{"formula": "tetragonal U4GdN4S5", "sg": "#139", "xc": "r2SCAN", "volume [Å³ per atom]": 17.9}
{"formula": "Na2BaHgF8", "sg": "P2/m", "xc": "HSE06", "calculated band gap [eV]": 1.15}
{"formula": "tetragonal Cs4HSeBr", "sg": "#107", "xc": "r2SCAN+rVV10", "calculated band gap [eV]": 2.34}
{"formula": "orthorhombic Cu5Pd", "sg": "#38", "xc": "r2SCAN", "reflectance (450 nm) [%]": 59, "reflectance (550 nm) [%]": 64, "reflectance (633 nm) [%]": 68, "reflectance (650 nm) [%]": 68}
{"formula": "Sr8Si11", "sg": "Imm2", "xc": "r2SCAN", "elastic constant (C44) [GPa]": 31.6, "elastic constant (C55) [GPa]": 34.7, "elastic constant (C66) [GPa]": 44.3}
{"formula": "hexagonal PtTiSi", "sg": "#186", "xc": "PET-OMat-S (machine-learned potential)", "shear modulus (Hill average) [GPa]": 60.55, "Young's modulus (Hill average) [GPa]": 161.6, "energy relative to the Pnma structure [meV/atom]": 87.74, "Poisson's ratio (Hill average)": 0.334, "longitudinal speed of sound in a polycrystal [km/s]": 5.033, "transverse speed of sound in a polycrystal [km/s]": 2.510}
{"formula": "tetragonal CdCu2O4", "sg": "#88", "xc": "HSE06", "calculated least direct gap [eV]": 1.76, "calculated band gap with spin-orbit coupling [eV]": 1.76}
{"formula": "rhombohedral Sc2Te3 (scandium(III) telluride)", "sg": "#167", "xc": "r2SCAN with spin–orbit coupling", "valence split off energy [eV]": 0.95, "valence spin splitting [meV]": 0.00, "valence spin splitting coefficient α [eV Å]": 0.00, "conduction spin splitting [meV]": 0.00, "conduction spin splitting coefficient α [eV Å]": 0.00}
{"formula": "tetragonal Ga2ScYN4", "sg": "#123", "case": "using the YScIn2N4 cell parameters", "xc": "r2SCAN", "lowest optical phonon at the zone centre (negative if imaginary) [cm⁻¹]": -262.0}
{"formula": "tetragonal V4LaSr3O12", "sg": "#87", "xc": "r2SCAN+U", "states at the Fermi level per eV per atom of its element (Sr 4d)": 0.007, "states at the Fermi level per eV per atom of its element (La 5d)": 0.008, "states at the Fermi level per eV per atom of its element (La 4f)": 0.005, "states at the Fermi level per eV per atom of its element (V 3d)": 0.29, "states at the Fermi level per eV per atom of its element (O 2p)": 0.028}
{"formula": "ZnPbTe2", "sg": "P-4m2", "xc": "HSE06", "remark": "doubtful: the cell and its end members may not have kept one structure", "energy of mixing from ZnTe and PbTe in the F-43m structure [meV/atom]": 73.27}
{"formula": "Rb2LiBaBr5", "sg": "Cmc21", "xc": "r2SCAN with spin–orbit coupling", "r2SCAN gap with the coupling [eV]": 4.64}
{"formula": "Ba2LuNbO6", "sg": "Fm-3m", "xc": "r2SCAN", "elastic constant (C11) [GPa]": 305, "elastic constant (C12) [GPa]": 78.4, "elastic constant (C44) [GPa]": 82.6}
{"formula": "rhombohedral Ni9MnVNb", "sg": "#160", "xc": "r2SCAN", "bulk modulus [GPa]": 218}
{"formula": "tetragonal Al4Ga4OsRu3", "sg": "#99", "xc": "Meep, on r2SCAN", "wire-grid transmittance at 365 nm [%]": 58}
{"formula": "monoclinic InSiTe3", "sg": "#12", "case": "Te vacancy (VTe), Wyckoff position 4i (0.25, 0, 0.26), at the chemical potential limit that most favours the defect", "xc": "r2SCAN+rVV10 with HSE06 band edges", "formation energy with Fermi level in mid gap [eV]": 1.40}